DFT results

defect chalcopyrite cadmium indium telluride | HSEsol | unit cell volume (Z = 2) 484.7 Å³ | volume per atom 34.62 Å³
NiCoSrBaO5 (space group Pmmm, no. 47) | PET-OMat-S (machine-learned potential) | cell volume 121.5 Å³ | number of formula units Z 1
SrPdIrGe2 (space group I-4m2) | r²SCAN-L | cell volume V 197.9 Å³ | number of atoms in the cell 10
NbMoS2Se2 (space group P3m1, no. 156) | PBE+D3(BJ) | unit cell volume (6 atoms) 114.4 Å³
InCuMg2 (space group Cmmm, no. 65) | r²SCAN+rVV10 | cell volume 149.6 Å³ | number of atoms in the cell 8 | volume per atom 18.71 Å³
WLiSbO6 (space group P312, no. 149) | r²SCAN+rVV10 | unit cell volume 92.70 Å³ | number of atoms in the cell 9
HgCd35Te24Se12 (space group P-4m2) | r²SCAN+rVV10 | volume of the unit cell 2318 Å³ | number of formula units Z 1 | volume per atom 32.20 Å³
cubic Mo4GaS8 | revTPSS | unit cell volume (Z = 4) 926.1 Å³